Computed values

InCuCl4 (I-4, No. 82)
functional: r2SCAN meta-GGA
lattice constant c: 10.84 Å

SnTi2PbO6 (Amm2, No. 38), +2.4% isotropic strain within the (001) plane
functional: r2SCAN meta-GGA
remark: doubtful: two programs disagree under PBEsol
lattice constant c: 8.713 Å

PdIn2 (I4/mcm), +0.8% biaxial strain in the (100) plane
functional: r2SCAN meta-GGA
lattice constant c: 5.748 Å
density: 9.008 g/cm³
mean distance to the nearest neighbour: 2.830 Å
shortest distance from In to its first shell of neighbours: 2.830 Å
longest distance from In to its first shell of neighbours: 3.640 Å
strain normal to the (100) plane: -0.863 %